Cs3TaS4 (Pnma) by r2SCAN+rVV10 => unit cell volume (Z = 4) 1131 Å³
NpCoSr<sub>2</sub>O<sub>6</sub> (P2<sub>1</sub>/c, #14) by r2SCAN+U => unit cell volume 272.2 Å³, number of formula units Z 2
AlGa<sub>2</sub>In<sub>3</sub>As<sub>6</sub> (P3m1, #156) by DFT-PBE => unit cell volume 325.1 Å³, number of formula units Z 1
NiW<sub>2</sub>B<sub>2</sub> (Immm, #71) by MACE-MPA-0 (machine-learned potential) => unit cell volume (10 atoms) 104.3 Å³
LiGeSi (R3m, #160) by PET-OMAD-S (machine-learned potential) => unit cell volume (hexagonal axes) 165.9 Å³, number of formula units Z 3
TiMnBa<sub>2</sub>O<sub>5</sub> (Ima2, #46) by r2SCAN+U => unit cell volume (Z = 4) 528.8 Å³
AlAgCu<sub>2</sub>Li<sub>4</sub> (R-3m, #166) by MACE-MPA-0 (machine-learned potential) => unit cell volume (hexagonal axes) 342.5 Å³, number of formula units Z 3
Sn<sub>3</sub>Gd (P4/mmm, #123) by CHGNet 0.3.0 (machine-learned potential) => unit cell volume (Z = 1) 105.0 Å³
Nb<sub>13</sub>KO<sub>33</sub> (C2/m, #12) by DFT (r2SCAN) => unit cell volume 1337 Å³, number of atoms in the cell 94, volume per atom 14.22 Å³
MoTl<sub>6</sub>O<sub>12</sub> (R-3, #148) by DFT (r2SCAN) => unit cell volume (hexagonal axes) 775.2 Å³, number of formula units Z 3
In<sub>4</sub>As<sub>3</sub>P (P-43m, #215) by MACE-MPA-0 (machine-learned potential) => unit cell volume 231.0 Å³, number of formula units Z 1
ScLuC<sub>3</sub>N<sub>6</sub> (R3, #146) by MACE-MPA-0 (machine-learned potential) => unit cell volume (hexagonal axes) 483.8 Å³, number of atoms in the cell 33
GaAl<sub>3</sub>In<sub>3</sub>P<sub>2</sub>As<sub>5</sub> (Cm, #8) by DFT (LDA) => unit cell volume 662.7 Å³, number of atoms in the cell 28
Ti<sub>4</sub>C<sub>3</sub>Bi (R-3m, #166) by PET-OMAD-S (machine-learned potential) => unit cell volume (hexagonal axes) 303.9 Å³, number of atoms in the cell 24
Ba3SrBi2O (Immm) by MACE-MPA-0 (machine-learned potential) => unit cell volume (14 atoms) 511.8 Å³
La2Cu2Al5Ga (Amm2) by MACE-MPA-0 (machine-learned potential) => unit cell volume 393.7 Å³, number of formula units Z 2
perovskite potassium cobalt trifluoride by r2SCAN+rVV10 => unit cell volume 65.55 Å³, number of atoms in the cell 5
Al3PAsSb (P3m1) by PET-OMAD-S (machine-learned potential) => unit cell volume 143.5 Å³, number of atoms in the cell 6
CuAu-ordered GaAlN<sub>2</sub> (P-4m2, #115) by optPBE-vdW => unit cell volume 45.02 Å³, number of formula units Z 1
manganese monoxide (P4<sub>2</sub>/mmc, #131) by PET-OMat-S (machine-learned potential) (remark: not the ground state) => unit cell volume (Z = 2) 56.14 Å³, volume per atom 14.04 Å³
SnZn<sub>2</sub>SiSbAs<sub>3</sub> (P1, #1) by hybrid DFT (HSE06) => unit cell volume 199.8 Å³, number of formula units Z 1
NbSi2 (Cmcm) by SevenNet-l3i5 (machine-learned potential) => unit cell volume 182.9 Å³, number of formula units Z 4, volume per atom 15.24 Å³
NbW (Cmmm) by mBEEF => unit cell volume 65.07 Å³, number of atoms in the cell 4, volume per atom 16.27 Å³
BiCa<sub>2</sub>K<sub>2</sub>As (P4mm, #99) by MACE-MPA-0 (machine-learned potential) => unit cell volume (6 atoms) 218.8 Å³
Ni<sub>2</sub>LaGe (Cmcm, #63) by DFT-PBEsol => unit cell volume 278.1 Å³, number of formula units Z 4
C<sub>8</sub>H<sub>6</sub>F<sub>3</sub>NO (P-1, #2) by HSE06+D3(BJ) => unit cell volume (Z = 2) 388.4 Å³, volume per atom 10.22 Å³
CdPbO<sub>3</sub> (R3c, #161) by r2SCAN+rVV10 => unit cell volume (hexagonal axes, 30 atoms) 408.6 Å³
Ag6Au5Bi (Cmmm) by DFT (r2SCAN) => unit cell volume 441.4 Å³, number of formula units Z 2
Pt3CuNiAl3 (I4mm) by PET-OMat-S (machine-learned potential) => unit cell volume 457.7 Å³, number of atoms in the cell 32, volume per atom 14.30 Å³
InW<sub>8</sub>V (I4/mmm, #139) by DFT (r2SCAN) => unit cell volume (40 atoms) 665.2 Å³
MoYSe<sub>3</sub> (Pnma, #62) by r2SCAN+rVV10 => unit cell volume 419.2 Å³, number of formula units Z 4, volume per atom 20.96 Å³
Au2Cu8Si (C2/m) by DFT (r2SCAN) => unit cell volume (Z = 2) 279.6 Å³, volume per atom 12.71 Å³